{"compound": "Co6GeSi5", "space_group": "Pmm2", "method": "DFT (PBEsol)", "unit-cell volume (Z = 1) [Å³]": 133.5}
{"compound": "AlO(NO3)", "space_group": "Pnma, No. 62", "method": "r2SCAN meta-GGA", "unit-cell volume [Å³]": 305.8, "number of formula units Z": 4}
{"compound": "Ta2VIr3Rh3Zn3", "space_group": "Imm2, No. 44", "method": "HSE06 hybrid DFT", "unit-cell volume [Å³]": 340.9, "number of atoms in the cell": 24, "volume per atom [Å³]": 14.20}
{"compound": "AgMnS2", "space_group": "P63/mmc", "method": "MACE-MPA-0 (machine-learned potential)", "unit-cell volume (Z = 2) [Å³]": 146.5, "volume per atom [Å³]": 18.31}
{"compound": "Sn3Sb", "space_group": "Imm2", "method": "r2SCAN+rVV10", "unit-cell volume (8 atoms) [Å³]": 221.8}
{"compound": "Pt4Ni3PdAu4In4", "space_group": "I4mm, No. 107", "method": "r2SCAN meta-GGA", "unit-cell volume (32 atoms) [Å³]": 511.7, "volume per atom [Å³]": 15.99}
{"compound": "SiGeO4", "space_group": "I4_1md, No. 109", "method": "MACE-MPA-0+D3(BJ) (machine-learned potential)", "unit-cell volume [Å³]": 209.5, "number of atoms in the cell": 24}
{"compound": "Zn2SnSiN4", "space_group": "Pmn2_1, No. 31", "method": "r2SCAN meta-GGA", "unit-cell volume (16 atoms) [Å³]": 187.6}
{"compound": "Sb2RuFeO6", "space_group": "C2/m, No. 12", "method": "DFT (PBE)", "unit-cell volume [Å³]": 256.5, "number of formula units Z": 2, "volume per atom [Å³]": 12.83}
{"compound": "Sc2O2Se", "space_group": "I4/mmm", "method": "DFT-LDA", "unit-cell volume (10 atoms) [Å³]": 140.4, "volume per atom [Å³]": 14.04}
{"compound": "La2(O2)3", "space_group": "R-3c, No. 167", "method": "r2SCAN meta-GGA", "unit-cell volume (hexagonal axes, 48 atoms) [Å³]": 666.2, "volume per atom [Å³]": 13.88}
{"compound": "NaAgO", "space_group": "Cmme", "method": "r2SCAN meta-GGA", "unit-cell volume [Å³]": 184.7, "number of formula units Z": 4, "volume per atom [Å³]": 15.39}
{"compound": "Dy2Co3Si5", "space_group": "C2/c", "method": "r2SCAN meta-GGA", "unit-cell volume (40 atoms) [Å³]": 582.0, "volume per atom [Å³]": 14.55}
{"compound": "ferroelectric LiTaO3", "space_group": "R3c", "method": "r2SCAN meta-GGA", "unit-cell volume (hexagonal axes) [Å³]": 315.9, "number of atoms in the cell": 30}
{"compound": "In5Ga3As8", "space_group": "Pm, No. 6", "method": "SevenNet-l3i5 (machine-learned potential)", "unit-cell volume [Å³]": 439.2, "number of formula units Z": 1, "volume per atom [Å³]": 27.45}
{"compound": "La3YMg2", "space_group": "P2/m, No. 10", "method": "r2SCAN meta-GGA", "unit-cell volume (12 atoms) [Å³]": 399.1, "volume per atom [Å³]": 33.26}